DFT results

Q: What does r2SCAN+U give for monoclinic Cu2Ta4O11 (C2/c) (temperature: 300)?
A: The r2SCAN+U Boltzmann-transport lattice thermal conductivity κl along the highest-κ direction at 300 K is 2.93 W/(m·K), the r2SCAN+U BTE mean phonon thermal conductivity at 300 K neglecting phonon-isotope scattering is 2.14 W/(m·K), the 4-phonon to total scattering rate ratio τ_4ph⁻¹/τ_tot⁻¹ for heat-carrying modes (phonon BTE, r2SCAN+U, 300 K) is 16.9 %, the phonon mean free path at 50% cumulative lattice thermal conductivity at 300 K (BTE, r2SCAN+U) is 4.5 nm, the lattice thermal conductivity along the a axis at 300 K from the Boltzmann transport equation with r2SCAN+U is 1.91 W/(m·K) and the lattice thermal conductivity along the b axis at 300 K (BTE, r2SCAN+U) is 1.64 W/(m·K).